Computed values

Task: estimate the r²SCAN + spin-orbit coupling result for n-type conduction in InAl2N3 (indium aluminum nitride) [Cc].
Answer: thermopower at 900 K for a doping level of 1e+18 cm⁻³ -462 μV K⁻¹, thermopower at 900 K for a doping level of 1e+19 cm⁻³ -268 μV K⁻¹ and thermopower at 900 K for a doping level of 1e+20 cm⁻³ -106 μV K⁻¹

Q: What does HSE06 + spin-orbit coupling give for n-type conduction in Sn2Sb2Te4S [P-3m1]?
A: The thermopower at 900 K for a doping level of 1e+19 cm⁻³ is -160 μV K⁻¹ and the thermopower at 900 K for a doping level of 1e+20 cm⁻³ is -208 μV K⁻¹.

Task: estimate the r²SCAN + spin-orbit coupling result for n-type conduction in Ag2CdSnS4 (silver cadmium tin sulfide) [I-42m] (remark: The undoped crystal's own electrons and holes change the coefficient by 10 μV/K or more up to 10¹⁸ per cm³ at 900 K, and the second set's often at heavier doping and lower temperature too. Those values hang on the gap, and on giving electrons and holes the same relaxation time. r2SCAN usually makes a gap too narrow. HSE06 gives these bands a gap of 1.31 eV).
Answer: thermopower at 900 K for a doping level of 1e+18 cm⁻³ -303 μV K⁻¹, thermopower at 900 K for a doping level of 1e+19 cm⁻³ -210 μV K⁻¹ and thermopower at 900 K for a doping level of 1e+20 cm⁻³ -82 μV K⁻¹

Task: estimate the r²SCAN + spin-orbit coupling result for n-type conduction in triclinic strontium pyrovanadate (remark: The electrons are so heavy that they may hop rather than move in bands, which the calculation assumes).
Answer: thermopower at 900 K for a doping level of 1e+18 cm⁻³ -818 μV K⁻¹, thermopower at 900 K for a doping level of 1e+19 cm⁻³ -620 μV K⁻¹, thermopower at 900 K for a doping level of 1e+20 cm⁻³ -422 μV K⁻¹ and thermopower at 900 K for a doping level of 1e+21 cm⁻³ -223 μV K⁻¹

Task: estimate the HSE06 + spin-orbit coupling result for holes in CuScHfSe4 [Imma].
Answer: thermopower at 900 K for a doping level of 1e+18 cm⁻³ 60 μV K⁻¹, thermopower at 900 K for a doping level of 1e+19 cm⁻³ 350 μV K⁻¹, thermopower at 900 K for a doping level of 1e+20 cm⁻³ 217 μV K⁻¹ and thermopower at 900 K for a doping level of 1e+21 cm⁻³ 90 μV K⁻¹

Task: estimate the r²SCAN + spin-orbit coupling result for n-type conduction in beta-NaFeO2-type lithium thiogallate.
Answer: thermopower at 900 K for a doping level of 1e+18 cm⁻³ -708 μV K⁻¹, thermopower at 900 K for a doping level of 1e+19 cm⁻³ -511 μV K⁻¹, thermopower at 900 K for a doping level of 1e+20 cm⁻³ -324 μV K⁻¹ and thermopower at 900 K for a doping level of 1e+21 cm⁻³ -163 μV K⁻¹

Q: What does HSE06 + spin-orbit coupling give for holes in Ba2SiSe4 [P2_1/m]?
A: The thermopower at 900 K for a doping level of 1e+18 cm⁻³ is 684 μV K⁻¹, the thermopower at 900 K for a doping level of 1e+19 cm⁻³ is 486 μV K⁻¹, the thermopower at 900 K for a doping level of 1e+20 cm⁻³ is 291 μV K⁻¹ and the thermopower at 900 K for a doping level of 1e+21 cm⁻³ is 117 μV K⁻¹.

Q: What does r²SCAN + spin-orbit coupling give for holes in ScF3 [Pm-3m]?
A: The thermopower at 900 K for a doping level of 1e+18 cm⁻³ is 914 μV K⁻¹, the thermopower at 900 K for a doping level of 1e+19 cm⁻³ is 716 μV K⁻¹, the thermopower at 900 K for a doping level of 1e+20 cm⁻³ is 517 μV K⁻¹ and the thermopower at 900 K for a doping level of 1e+21 cm⁻³ is 319 μV K⁻¹.

Q: What does HSE06 + spin-orbit coupling give for holes in Ga2SiSe [I-42d]?
A: The thermopower at 900 K for a doping level of 1e+18 cm⁻³ is 706 μV K⁻¹, the thermopower at 900 K for a doping level of 1e+19 cm⁻³ is 508 μV K⁻¹, the thermopower at 900 K for a doping level of 1e+20 cm⁻³ is 314 μV K⁻¹ and the thermopower at 900 K for a doping level of 1e+21 cm⁻³ is 140 μV K⁻¹.

Task: estimate the r²SCAN + spin-orbit coupling result for electrons in Cu2C3S3 [P-1] (remark: The undoped crystal's own electrons and holes change the coefficient by 10 μV/K or more up to 10²¹ per cm³ at 300 K, up to 10²¹ at 600 K and up to 10²¹ at 900 K, and the second set's often at heavier doping and lower temperature too. Those values hang on the overlap, and on giving electrons and holes the same relaxation time. r2SCAN can close a real gap. HSE06 gives these bands no gap).
Answer: thermopower at 900 K for a doping level of 1e+18 cm⁻³ -35 μV K⁻¹, thermopower at 900 K for a doping level of 1e+19 cm⁻³ -36 μV K⁻¹, thermopower at 900 K for a doping level of 1e+20 cm⁻³ -36 μV K⁻¹ and thermopower at 900 K for a doping level of 1e+21 cm⁻³ -37 μV K⁻¹

Q: What does r²SCAN + spin-orbit coupling give for holes in CdZnSi2P4 [I-4]?
A: The thermopower at 900 K for a doping level of 1e+18 cm⁻³ is 744 μV K⁻¹, the thermopower at 900 K for a doping level of 1e+19 cm⁻³ is 546 μV K⁻¹, the thermopower at 900 K for a doping level of 1e+20 cm⁻³ is 351 μV K⁻¹ and the thermopower at 900 K for a doping level of 1e+21 cm⁻³ is 172 μV K⁻¹.

Q: What does r²SCAN + spin-orbit coupling give for holes in α-germanium selenide [Pnma] (remark: The undoped crystal's own electrons and holes change the coefficient by 10 μV/K or more up to 10¹⁸ per cm³ at 900 K, and the second set's often at heavier doping and lower temperature too. Those values hang on the gap, and on giving electrons and holes the same relaxation time. r2SCAN usually makes a gap too narrow. HSE06 gives these bands a gap of 1.34 eV)?
A: The thermopower at 900 K for a doping level of 1e+18 cm⁻³ is 511 μV K⁻¹, the thermopower at 900 K for a doping level of 1e+19 cm⁻³ is 509 μV K⁻¹, the thermopower at 900 K for a doping level of 1e+20 cm⁻³ is 316 μV K⁻¹ and the thermopower at 900 K for a doping level of 1e+21 cm⁻³ is 137 μV K⁻¹.

Q: What does HSE06 + spin-orbit coupling give for n-type conduction in BiNbO4 (bismuth niobate) [C2/c]?
A: The thermopower at 900 K for a doping level of 1e+18 cm⁻³ is -806 μV K⁻¹, the thermopower at 900 K for a doping level of 1e+19 cm⁻³ is -608 μV K⁻¹, the thermopower at 900 K for a doping level of 1e+20 cm⁻³ is -410 μV K⁻¹ and the thermopower at 900 K for a doping level of 1e+21 cm⁻³ is -218 μV K⁻¹.

Q: What does HSE06 + spin-orbit coupling give for electrons in BeGeAsP [Cc]?
A: The thermopower at 900 K for a doping level of 1e+18 cm⁻³ is -611 μV K⁻¹, the thermopower at 900 K for a doping level of 1e+19 cm⁻³ is -415 μV K⁻¹, the thermopower at 900 K for a doping level of 1e+20 cm⁻³ is -232 μV K⁻¹ and the thermopower at 900 K for a doping level of 1e+21 cm⁻³ is -112 μV K⁻¹.

Q: What does r²SCAN + spin-orbit coupling give for holes in Ag3(SO4)F [P-43m] (remark: The undoped crystal's own electrons and holes change the coefficient by 10 μV/K or more up to 10¹⁸ per cm³ at 900 K, and the second set's often at heavier doping and lower temperature too. Those values hang on the gap, and on giving electrons and holes the same relaxation time. r2SCAN usually makes a gap too narrow. HSE06 gives these bands a gap of 2.55 eV)?
A: The thermopower at 900 K for a doping level of 1e+18 cm⁻³ is 719 μV K⁻¹, the thermopower at 900 K for a doping level of 1e+19 cm⁻³ is 647 μV K⁻¹, the thermopower at 900 K for a doping level of 1e+20 cm⁻³ is 451 μV K⁻¹ and the thermopower at 900 K for a doping level of 1e+21 cm⁻³ is 262 μV K⁻¹.

Q: What does r²SCAN + spin-orbit coupling give for n-type conduction in Wadsley–Roth Nb9O21(PO4) [I-4]?
A: The thermopower at 900 K for a doping level of 1e+18 cm⁻³ is -762 μV K⁻¹, the thermopower at 900 K for a doping level of 1e+19 cm⁻³ is -564 μV K⁻¹, the thermopower at 900 K for a doping level of 1e+20 cm⁻³ is -366 μV K⁻¹ and the thermopower at 900 K for a doping level of 1e+21 cm⁻³ is -172 μV K⁻¹.

Q: What does HSE06 + spin-orbit coupling give for n-type conduction in AsOF [Cc]?
A: The thermopower at 900 K for a doping level of 1e+18 cm⁻³ is -757 μV K⁻¹, the thermopower at 900 K for a doping level of 1e+19 cm⁻³ is -559 μV K⁻¹, the thermopower at 900 K for a doping level of 1e+20 cm⁻³ is -363 μV K⁻¹ and the thermopower at 900 K for a doping level of 1e+21 cm⁻³ is -177 μV K⁻¹.

Task: estimate the r²SCAN + spin-orbit coupling result for n-type conduction in SrCu4As2 (strontium copper arsenide) [R-3m] (remark: The undoped crystal's own electrons and holes change the coefficient by 10 μV/K or more up to 10²¹ per cm³ at 300 K, up to 10²¹ at 600 K and up to 10²¹ at 900 K, and the second set's often at heavier doping and lower temperature too. Those values hang on the overlap, and on giving electrons and holes the same relaxation time. r2SCAN can close a real gap. HSE06 gives these bands no gap).
Answer: thermopower at 900 K for a doping level of 1e+18 cm⁻³ -19 μV K⁻¹, thermopower at 900 K for a doping level of 1e+19 cm⁻³ -19 μV K⁻¹, thermopower at 900 K for a doping level of 1e+20 cm⁻³ -20 μV K⁻¹ and thermopower at 900 K for a doping level of 1e+21 cm⁻³ -20 μV K⁻¹

Task: estimate the r²SCAN + spin-orbit coupling result for holes in K2Cu2ThS4 (potassium copper thorium sulfide) [C2/m] (remark: The undoped crystal's own electrons and holes change the coefficient by 10 μV/K or more up to 10¹⁸ per cm³ at 900 K, and the second set's often at heavier doping and lower temperature too. Those values hang on the gap, and on giving electrons and holes the same relaxation time. r2SCAN usually makes a gap too narrow. HSE06 gives these bands a gap of 1.95 eV).
Answer: thermopower at 900 K for a doping level of 1e+18 cm⁻³ 681 μV K⁻¹, thermopower at 900 K for a doping level of 1e+19 cm⁻³ 510 μV K⁻¹, thermopower at 900 K for a doping level of 1e+20 cm⁻³ 312 μV K⁻¹ and thermopower at 900 K for a doping level of 1e+21 cm⁻³ 111 μV K⁻¹

Q: What does r²SCAN + spin-orbit coupling give for holes in Sb2Se3 [Fdd2] (remark: The undoped crystal's own electrons and holes change the coefficient by 10 μV/K or more up to 10¹⁸ per cm³ at 300 K, up to 10¹⁹ at 600 K and up to 10²⁰ at 900 K, and the second set's often at heavier doping and lower temperature too. Those values, of which some even have their sign reversed, hang on the gap, and on giving electrons and holes the same relaxation time. r2SCAN usually makes a gap too narrow. HSE06 gives these bands a gap of 0.39 eV)?
A: The thermopower at 900 K for a doping level of 1e+18 cm⁻³ is -22 μV K⁻¹, the thermopower at 900 K for a doping level of 1e+19 cm⁻³ is 59 μV K⁻¹, the thermopower at 900 K for a doping level of 1e+20 cm⁻³ is 236 μV K⁻¹ and the thermopower at 900 K for a doping level of 1e+21 cm⁻³ is 113 μV K⁻¹.

Q: What does r²SCAN + spin-orbit coupling give for electrons in SbOF3 [P-1]?
A: The thermopower at 900 K for a doping level of 1e+18 cm⁻³ is -596 μV K⁻¹, the thermopower at 900 K for a doping level of 1e+19 cm⁻³ is -399 μV K⁻¹, the thermopower at 900 K for a doping level of 1e+20 cm⁻³ is -209 μV K⁻¹ and the thermopower at 900 K for a doping level of 1e+21 cm⁻³ is -65 μV K⁻¹.

Q: What does HSE06 + spin-orbit coupling give for n-type conduction in MgGaAlTe3Se [P1]?
A: The thermopower at 900 K for a doping level of 1e+18 cm⁻³ is -581 μV K⁻¹, the thermopower at 900 K for a doping level of 1e+19 cm⁻³ is -386 μV K⁻¹, the thermopower at 900 K for a doping level of 1e+20 cm⁻³ is -208 μV K⁻¹ and the thermopower at 900 K for a doping level of 1e+21 cm⁻³ is -87 μV K⁻¹.

Q: What does r²SCAN + spin-orbit coupling give for electrons in HgGa4Sb4Te [R3m] (remark: The undoped crystal's own electrons and holes change the coefficient by 10 μV/K or more up to 10¹⁸ per cm³ at 600 K and up to 10¹⁹ at 900 K, and the second set's often at heavier doping and lower temperature too. Those values hang on the gap, and on giving electrons and holes the same relaxation time. r2SCAN can close a real gap. HSE06 gives these bands a gap of 0.34 eV)?
A: The thermopower at 900 K for a doping level of 1e+18 cm⁻³ is -175 μV K⁻¹, the thermopower at 900 K for a doping level of 1e+19 cm⁻³ is -229 μV K⁻¹ and the thermopower at 900 K for a doping level of 1e+20 cm⁻³ is -172 μV K⁻¹.

Task: estimate the r²SCAN + spin-orbit coupling result for holes in C14 HfAl2 [P6_3/mmc] (remark: The undoped crystal's own electrons and holes change the coefficient by 10 μV/K or more up to 10²¹ per cm³ at 300 K, up to 10²¹ at 600 K and up to 10²¹ at 900 K, and the second set's often at heavier doping and lower temperature too. Those values, of which some even have their sign reversed, hang on the overlap, and on giving electrons and holes the same relaxation time. HSE06 gives these bands no gap).
Answer: thermopower at 900 K for a doping level of 1e+18 cm⁻³ -8 μV K⁻¹, thermopower at 900 K for a doping level of 1e+20 cm⁻³ -5 μV K⁻¹ and thermopower at 900 K for a doping level of 1e+21 cm⁻³ 20 μV K⁻¹

Q: What does r²SCAN + spin-orbit coupling give for electrons in AgAlSiO4 [I-4]?
A: The thermopower at 900 K for a doping level of 1e+18 cm⁻³ is -539 μV K⁻¹, the thermopower at 900 K for a doping level of 1e+19 cm⁻³ is -342 μV K⁻¹ and the thermopower at 900 K for a doping level of 1e+20 cm⁻³ is -160 μV K⁻¹.

Q: What does HSE06 + spin-orbit coupling give for holes in YGeF7 [P21] (remark: The holes are so heavy that they may hop rather than move in bands, which the calculation assumes)?
A: The thermopower at 900 K for a doping level of 1e+18 cm⁻³ is 868 μV K⁻¹, the thermopower at 900 K for a doping level of 1e+19 cm⁻³ is 669 μV K⁻¹, the thermopower at 900 K for a doping level of 1e+20 cm⁻³ is 471 μV K⁻¹ and the thermopower at 900 K for a doping level of 1e+21 cm⁻³ is 275 μV K⁻¹.

Q: What does HSE06 + spin-orbit coupling give for n-type conduction in ZnSnO3 (zinc metastannate) [R-3c]?
A: The thermopower at 900 K for a doping level of 1e+18 cm⁻³ is -449 μV K⁻¹, the thermopower at 900 K for a doping level of 1e+19 cm⁻³ is -255 μV K⁻¹ and the thermopower at 900 K for a doping level of 1e+20 cm⁻³ is -96 μV K⁻¹.

Task: estimate the r²SCAN + spin-orbit coupling result for holes in CsK2Sc(PO4)2 [P-3m1].
Answer: thermopower at 900 K for a doping level of 1e+18 cm⁻³ 854 μV K⁻¹, thermopower at 900 K for a doping level of 1e+19 cm⁻³ 656 μV K⁻¹, thermopower at 900 K for a doping level of 1e+20 cm⁻³ 457 μV K⁻¹ and thermopower at 900 K for a doping level of 1e+21 cm⁻³ 258 μV K⁻¹

Task: estimate the HSE06 + spin-orbit coupling result for holes in Ca6TiO8 (calcium titanium oxide) [Fm-3m].
Answer: thermopower at 900 K for a doping level of 1e+18 cm⁻³ 858 μV K⁻¹, thermopower at 900 K for a doping level of 1e+19 cm⁻³ 659 μV K⁻¹, thermopower at 900 K for a doping level of 1e+20 cm⁻³ 461 μV K⁻¹ and thermopower at 900 K for a doping level of 1e+21 cm⁻³ 265 μV K⁻¹

Task: estimate the HSE06 + spin-orbit coupling result for n-type conduction in Rb2CuCl3 (rubidium copper chloride) [Pnma].
Answer: thermopower at 900 K for a doping level of 1e+18 cm⁻³ -528 μV K⁻¹, thermopower at 900 K for a doping level of 1e+19 cm⁻³ -332 μV K⁻¹ and thermopower at 900 K for a doping level of 1e+20 cm⁻³ -151 μV K⁻¹

Q: What does r²SCAN + spin-orbit coupling give for holes in SbTeI (antimony telluroiodide) [C2/m] (remark: The undoped crystal's own electrons and holes change the coefficient by 10 μV/K or more up to 10¹⁹ per cm³ at 900 K, and the second set's often at heavier doping and lower temperature too. Those values hang on the gap, and on giving electrons and holes the same relaxation time. r2SCAN usually makes a gap too narrow. HSE06 gives these bands a gap of 1.04 eV)?
A: The thermopower at 900 K for a doping level of 1e+18 cm⁻³ is 38 μV K⁻¹, the thermopower at 900 K for a doping level of 1e+19 cm⁻³ is 499 μV K⁻¹, the thermopower at 900 K for a doping level of 1e+20 cm⁻³ is 330 μV K⁻¹ and the thermopower at 900 K for a doping level of 1e+21 cm⁻³ is 156 μV K⁻¹.

Q: What does r²SCAN + spin-orbit coupling give for holes in zincospiroffite (Zn2Te3O8) (remark: The holes are so heavy that they may hop rather than move in bands, which the calculation assumes)?
A: The thermopower at 900 K for a doping level of 1e+18 cm⁻³ is 835 μV K⁻¹, the thermopower at 900 K for a doping level of 1e+19 cm⁻³ is 637 μV K⁻¹, the thermopower at 900 K for a doping level of 1e+20 cm⁻³ is 438 μV K⁻¹ and the thermopower at 900 K for a doping level of 1e+21 cm⁻³ is 238 μV K⁻¹.